First-principles data

crystal & space group & functional & remark & result \\
\hline
Mo3ReC4 & P-6m2 & r²SCAN & - & density 10.60 g cm⁻³; E$_{compound}$ − E$_{competing}$ phases 2 meV/atom; cohesive energy (E$_{coh}$) 6.99 eV/atom; DOS at the Fermi level 0.19 per eV per atom \\
amorphous Al54Si46 oxynitride with 14% N & - & r²SCAN+rVV10 & a learned potential made the glass & density 2.769 g cm⁻³; Young's modulus 116.512 GPa; average cation coordination number 4.174; bond length (mean) 1.741 Å; energy of formation -2.754 eV/atom \\
hexagonal BCo$_8$Ir$_{10}$Mn$_2$ & P$\bar{6}$m2 & r²SCAN & - & density 15.27 g cm⁻³; E$_{compound}$ − E$_{competing}$ phases 119 meV/atom; cohesive energy (E$_{coh}$) 5.81 eV/atom; DOS at the Fermi level 0.62 per eV per atom \\
trigonal La$_4$O & P3m1 & r²SCAN & - & density 6.32 g cm⁻³; cohesive energy (E$_{coh}$) 4.91 eV/atom; DOS at the Fermi level 0.57 per eV per atom \\